Meep, on r2SCAN run on NbSe2 in P63mc finished: wire grid polariser extinction ratio (ER) at 365 nm = 19.3 dB, wire-grid pass-axis transmission (365 nm) = 71 %
r2SCAN+rVV10 with HSE06 band edges run on Ge4Se3S in P-1, Ti on Ge's site, site 2i at 0.24 0.62 0.62 finished: trap level Et − Ev (+/0) = 0.63 eV, donor ionization energy (+/0) = 0.82 eV, acceptor ionization energy (0/-) = 1.20 eV, trap depth Ec − Et (0/-) = 0.25 eV
r2SCAN+D3(BJ) run on triclinic RhO2F6 in P-1, under 4 GPa pressure (remark: without LO-TO splitting) finished: highest-frequency Γ mode without LO–TO splitting = 1668 cm^-1
r2SCAN run on scheelite HfGeO4 finished: second-order elastic constant C16 = 24.7 GPa